Computed values

[r²SCAN+rVV10] Sm(NH2SO3)3·H2O(010) slab (space group P-1), H termination above N: surface formation energy = 0.2 J m-2
[rev-vdW-DF2] Bi3 Sb1(0001) slab (space group R3m): surface formation energy = 0.3 J m-2